Calculated properties

* Cd5Se2Te3 (Imm2): bond-order (force field) volume of the unit cell 625.5 Å³, number of formula units Z 2, volume per atom 31.27 Å³
* Ti₃Cu (Pm-3n): r²SCAN volume of the unit cell 123.3 Å³, number of formula units Z 2
* Fe₂CoB (Pnma): PBE volume of the unit cell 154.7 Å³, number of atoms in the cell 16, volume per atom 9.670 Å³
* HgZn₅S₄Te₂ (R3): r2SCAN-L volume of the unit cell (hexagonal axes) 846.5 Å³, number of formula units Z 3
* Pb₃SnTe₄ (P4/mmm): HSEsol volume of the unit cell 262.0 Å³, number of atoms in the cell 8
* ZrTiNi₄ (Cmmm): r²SCAN volume of the unit cell 158.4 Å³, number of formula units Z 2
* Cs5GdO4 (P42/n): PBE volume of the unit cell 737.8 Å³, number of atoms in the cell 20
* lithium metathioborate (I-42d): r²SCAN volume of the unit cell 236.2 Å³, number of atoms in the cell 16
* K₂NaInBr₄ (P2/m): r2SCAN+rVV10 volume of the unit cell (Z = 1) 264.1 Å³
* Mg₃Sn₅O₈ (Cmm2): r2SCAN+D3(BJ) volume of the unit cell (32 atoms) 551.2 Å³
* Ge2C3 (R-3m): r²SCAN volume of the unit cell (hexagonal axes, Z = 6) 326.7 Å³, volume per atom 10.89 Å³
* HfFeSb (Pnma): r²SCAN volume of the unit cell (12 atoms) 217.0 Å³